Simulation summary

* tetragonal Ba2Au7Sn in P-4m2: r2SCAN density of states at the Fermi level 0.39 per eV per atom
* La3Y in Cmmm: r2SCAN density of states at the Fermi level 1.49 per eV per atom
* orthorhombic SrPtAl2 in Cmcm: r2SCAN density of states at the Fermi level 0.45 per eV per atom
* trigonal Ba3Cu2 in P-3m1: r2SCAN density of states at the Fermi level 0.69 per eV per atom
* tetragonal Sc5CoPt4 in P4/mmm: r2SCAN density of states at the Fermi level 0.53 per eV per atom
* orthorhombic Y2Cu3Au in Fmmm: r2SCAN density of states at the Fermi level 0.52 per eV per atom
* tetragonal Sr2Pd4CuSb3 in P-4m2: r2SCAN density of states at the Fermi level 0.46 per eV per atom
* hexagonal Sr2LaAg6 in P6/mmm: r2SCAN density of states at the Fermi level 0.49 per eV per atom